* KNiPO4 [Pna21]: PBE+U total spin moment per formula unit 0.00 μB
* Au-Mn compound Au₂Mn [I4/mmm]: GGA-PBEsol total spin moment 3.95 μB per formula unit
* scandium molybdenum gallium germanide (ScMoGa₅Ge) [Cmmm]: r2SCAN meta-GGA magnetic moment 0.00 μB/formula unit
* cesium rubidium iron oxide (Cs₄Rb₂Fe₂O₅) [C2/m]: PBE+U total magnetic moment per formula unit 0.00 μB
* Rb₂N₂Cl [C2/m]: r2SCAN+rVV10 total spin moment per formula unit 0.00 μB
* lutetium hafnium titanium oxide (Lu₄HfTi₃O₁₄) [R3̄m]: r2SCAN+U net magnetic moment 0.00 μB/formula unit
* MnGe [P213]: DFT-LDA (remark: other calculations of this phase find no net moment) total magnetic moment per formula unit 2.11 μB
* Rb-Sn-Bi compound RbSnBi [P6₃mc]: r2SCAN meta-GGA total magnetic moment 0.00 μB per formula unit
* titanium platinum phosphide (Ti₃PtP₂) [Cmcm]: r2SCAN+rVV10 magnetic moment per formula unit 0.01 μB
* Pu2MnSi2 [C2/m]: r2SCAN meta-GGA net moment 7.51 μB/formula unit
* Ca₃Cu₂(AsO₄)₄ [P1]: r2SCAN+U magnetic moment 0.00 μB per formula unit
* Mn2IrSi [I-4m2]: r2SCAN meta-GGA total spin moment per formula unit 0.00 μB
* SbCrO₃ [R3c]: vdW-DF-cx net magnetic moment 0.00 μB/formula unit
* Co-Zn-Al compound CoZnAl₂ [P4₂/mnm]: r2SCAN meta-GGA magnetic moment 0.00 μB per formula unit
* caesium arsenide [Cmcm]: r2SCAN meta-GGA magnetic moment per formula unit 0.00 μB
* Li2RhP2 [P4/mbm]: r2SCAN meta-GGA magnetic moment 0.00 μB/formula unit
* YCrGe3 [P63/mmc]: WC (remark: other calculations of this phase find no net moment) total spin moment 1.31 μB/formula unit
* Y-Cu-Zn compound YCu₄Zn [P6̄m2]: r2SCAN meta-GGA magnetic moment 0.00 μB per formula unit
* barium lanthanum chromium fluoride (Ba₈LaCr₇F₄₀) [P1]: r2SCAN+U (remark: the magnetic order is undecided) magnetic moment per formula unit 3.00 μB
* wurtzite ZnS [P63mc]: r2SCAN+rVV10 magnetic moment per formula unit 0.00 μB
* Sc-Fe-Cu compound Sc₅Fe₄Cu [P4/mmm]: HSEsol (remark: another spin order may be lower) total magnetic moment per formula unit 4.23 μB
* zirconium tantalum carbide (ZrTaC₂) [Fd3̄m]: r2SCAN meta-GGA total spin moment 0.00 μB/formula unit
* potassium plumbate [C2/m]: r2SCAN meta-GGA total spin moment 0.00 μB/formula unit
* Y2Ti3MnAl4C2 [Fmmm]: rMS-RPBEl (remark: not the ground state) magnetic moment per formula unit 2.37 μB
* protactinium copper silicide (Pa₃Cu₂Si₄) [C2/m]: r2SCAN meta-GGA magnetic moment per formula unit 1.62 μB
* VPtS₂Se₂ [Pm]: rev-vdW-DF2 (remark: another spin order may be lower) total magnetic moment per formula unit 1.04 μB
* thallium silver neptunium chloride (Tl₂AgNpCl₈) [P2/m]: r2SCAN+rVV10 magnetic moment per formula unit 0.00 μB
* MnPSe3 [R-3]: DFT-LDA (remark: not the ground state) total magnetic moment 4.55 μB/formula unit
* Dy-Hg-Bi compound Dy₅Hg₂Bi [I4/mcm]: r2SCAN meta-GGA (remark: 4f moments left out) magnetic moment 0.00 μB/formula unit
* Cu₂MnGeS₄ [I4̄2m]: sX-LDA (remark: other calculations of this phase find no net moment) magnetic moment 5.00 μB per formula unit
* scandium nickel silicide (ScNi₂Si₃) [I4/mmm]: GGA-PBEsol magnetic moment 0.00 μB per formula unit
* Co-Ni-Cu compound Co₅Ni₃Cu₂ [Amm2]: optPBE-vdW (remark: another spin order may be lower) total spin moment 9.86 μB per formula unit